DFT results

We ran r2SCAN+D3(BJ) on FeCoSe (P-3m1) and found that its net magnetization is 1.7 μ_B/atom.

When alumotantite (aluminum tantalate) is calculated with r2SCAN, the net magnetization is 0.0 μ_B/atom.

We ran r2SCAN+U on cobalt hureaulite (Co5(HPO4)2(PO4)2·4H2O) and found that its net magnetization is 0.1 μ_B/atom.

When MnTa3Se8 (Imm2) is calculated with r2SCAN+rVV10, the net magnetization is 0.1 μ_B/atom.

When chromium selenide bromide (CrSeBr) (P3m1) is calculated with r2SCAN+rVV10, the net magnetization is 1.0 μ_B/atom.

We ran r2SCAN on Ba2Cu2NpS5 (C2/m) and found that its net magnetization is 0.0 μ_B/atom.

We ran r2SCAN+rVV10 on Ba2NiIn (Cm) and found that its net magnetization is 0.0 μ_B/atom.

When GdCu3(OH)6Cl3 (P-3m1) is calculated with r2SCAN, the net magnetization is 0.0 μ_B/atom.

We ran r2SCAN on LaVNiP2 (I-4m2) and found that its net magnetization is 0.4 μ_B/atom.

When Hf2ZnN (Cmcm) is calculated with r2SCAN, the net magnetization is 0.0 μ_B/atom.

We ran r2SCAN+rVV10 on vanadium disulfide (VS2) (R-3m) and found that its net magnetization is 0.3 μ_B/atom.

Experimentally, BiFeO3 (perovskite) has a saturation moment per atom of 0.01 μB (in a saturating field, 5 K, weak ferromagnetism of canted antiferromagnet, epitaxial film, SQUID magnetometry). When bismuth ferrite (BiFeO3) (Pna21) is calculated with HSE06, the net magnetization is 0.0 μ_B/atom.